Computed values

Task: estimate the r²SCAN result for dhcp iron(I) hydride (element: H).
Answer: theoretical bandgap after full hydrogen extraction 0.00 eV